First-principles data

Crystal	Symmetry	Case	experiment	Functional	Result
Cs-Au-Tl compound Cs₄Au₃Tl	Pmm2	-	-	DFT-r2SCAN	resistivity times mean free path along worst axis 678 ×10⁻¹⁶ Ω m²
Pd-Ag-Sn compound Pd₄Ag₃Sn	I4/mmm	-	-	DFT-r2SCAN	interband ε2 (3 eV) 8.8; interband ε2 (5 eV) 4.7
Tb2Al3Ge4	Cmce	-	-	DFT-r2SCAN	interband ε2 (3 eV) 23; interband ε2 (5 eV) 8.2
TiNb₃O₆ (titanium niobium oxide)	R-3	-	-	r2SCAN+U	mean linear thermal expansion (100 K) 1.5 ppm/K; mean linear thermal expansion (200 K) 3.6 ppm/K; mean linear thermal expansion (300 K) 4.8 ppm/K; mean linear thermal expansion (400 K) 5.5 ppm/K; mean linear thermal expansion (500 K) 5.8 ppm/K; mean linear thermal expansion (700 K) 6.2 ppm/K
TiCuSiP	P4/nmm	on the lattice of ZrCuSiP	-	DFT-PBEsol	density of states within about 0.2 eV of the Fermi level 0.275 states/eV per atom
CrB-type TiB	-	NM calculation	TiB (Pnma): formation enthalpy -160.25 kJ/mol (298 K)	DFT-r2SCAN	formation energy -0.89 eV/atom
SrCo3(P2O7)2	P21/c	-	-	r2SCAN+U	elastic constant (C44) 48.8 GPa; elastic constant (C55) 54.6 GPa; elastic constant (C66) 53.1 GPa; elastic constant (C15) -4.1 GPa; elastic constant (C25) 9.6 GPa; elastic constant (C35) 7.7 GPa
TlEuBr3	Cmcm	-	-	r2SCAN+rVV10	energy above hull 32 meV/atom; cohesive energy 3.60 eV/atom; density 5.84 g/cm³; formation energy with spin-orbit coupling -1.724 eV/atom